Calculated properties

Within DFT (PBEsol), Ta$_{3}$Mo$_{2}$ (space group I4/mmm) (remark: without LO-TO splitting) is found to have a highest Γ-point phonon frequency of 234 cm⁻¹.
Within SevenNet-0 (machine-learned potential), In2Tl2Al3Bi7 (space group R3m) (remark: without LO-TO splitting) is found to have a highest Γ-point phonon frequency of 240 cm⁻¹.
Within DFT-LDA, CsBrCl$_{2}$ (space group R$\bar{3}$m) (remark: without LO-TO splitting) is found to have a highest Γ-point phonon frequency of 279 cm⁻¹.
Within DFT (PBEsol), Ti2FeH2 (space group I4/mmm) (remark: without LO-TO splitting) is found to have a highest Γ-point phonon frequency of 1305 cm⁻¹.
K2SiO2(NH2)2 (space group P21/c) was studied in DFT (r2SCAN) (remark: without LO-TO splitting), where its highest Γ-point phonon frequency equals 3518 cm⁻¹.
Within DFT (PBEsol), ordered Hf$_{0.5}$Zr$_{0.5}$Mn$_{2}$ (space group F$\bar{4}$3m) (remark: without LO-TO splitting) is found to have a highest Γ-point phonon frequency of 331 cm⁻¹.
Ta$_{3}$PdZn$_{2}$ (space group P4/mmm) was studied in PET-OMat-S (machine-learned potential) (remark: without LO-TO splitting), where its highest Γ-point phonon frequency equals 220 cm⁻¹.
Within PET-MAD-S 1.6 (machine-learned potential), La$_{2}$Zn$_{2}$Cu (space group C2/m) (remark: doubtful: it relaxed to a cell whose proportions differ from the given one's by over 8%; without LO-TO splitting) is found to have a highest Γ-point phonon frequency of 177 cm⁻¹.
Ta$_{2}$Au (space group Fmmm) was studied in PET-OMat-S (machine-learned potential) (remark: without LO-TO splitting), where its highest Γ-point phonon frequency equals 172 cm⁻¹.
CsSrTlCl$_{6}$ (space group P312) was studied in r2SCAN+D4 (remark: without LO-TO splitting), where its highest Γ-point phonon frequency equals 243 cm⁻¹.
Within DFT (PBEsol), LaPtIrP$_{2}$ (space group I$\bar{4}$m2) (remark: without LO-TO splitting) is found to have a highest Γ-point phonon frequency of 319 cm⁻¹.
AgCu (space group Pmma) was studied in EAM (force field) (remark: without LO-TO splitting), where its highest Γ-point phonon frequency equals 204 cm⁻¹.
Hf$_{5}$Pt$_{3}$ (space group P$\bar{4}$m2) (+2% uniaxial strain along [001]) was studied in DFT (PBEsol) (remark: without LO-TO splitting), where its highest Γ-point phonon frequency equals 234 cm⁻¹.
Within DFT (r2SCAN), Ba$_{3}$GeO$_{5}$ (space group P4/ncc) (remark: without LO-TO splitting) is found to have a highest Γ-point phonon frequency of 768 cm⁻¹.
Within DFT (PBEsol), MnCu$_{4}$In (space group F$\bar{4}$3m) (+1% uniaxial strain along [110]) (remark: without LO-TO splitting) is found to have a highest Γ-point phonon frequency of 344 cm⁻¹.
Within DFT (PBEsol), FeCoSi (space group P6$_{3}$/mmc) (remark: without LO-TO splitting) is found to have a highest Γ-point phonon frequency of 410 cm⁻¹.
Within HSE06+D3(BJ), ZrSeTe (space group P$\bar{3}$m1) (remark: without LO-TO splitting) is found to have a highest Γ-point phonon frequency of 266 cm⁻¹.
TaIrCu$_{4}$ (space group F$\bar{4}$3m) was studied in hybrid DFT (HSE06) (remark: without LO-TO splitting), where its highest Γ-point phonon frequency equals 389 cm⁻¹.
Sr$_{2}$InSbO$_{6}$ (space group C2/m) was studied in DFT (PBEsol) (remark: without LO-TO splitting), where its highest Γ-point phonon frequency equals 729 cm⁻¹.
Within r2SCAN+rVV10, Mn$_{3}$SbTe$_{3}$ (space group P6$_{3}$/m) (remark: without LO-TO splitting) is found to have a highest Γ-point phonon frequency of 210 cm⁻¹.
Within DFT (r2SCAN), NdAc$_{3}$Be$_{4}$O$_{10}$ (space group P1) (remark: without LO-TO splitting) is found to have a highest Γ-point phonon frequency of 855 cm⁻¹.
SrMoSbO6 (space group P-31c) was studied in r2SCAN+U (remark: without LO-TO splitting), where its highest Γ-point phonon frequency equals 694 cm⁻¹.
Within DFT (r2SCAN), Mg$_{2}$ZnN$_{2}$ (space group C2/m) (remark: without LO-TO splitting) is found to have a highest Γ-point phonon frequency of 686 cm⁻¹.
NaLi$_{2}$MoF$_{6}$ (space group R$\bar{3}$) (-1.5% uniaxial strain along [0001]) was studied in DFT (PBEsol) (remark: without LO-TO splitting), where its highest Γ-point phonon frequency equals 530 cm⁻¹.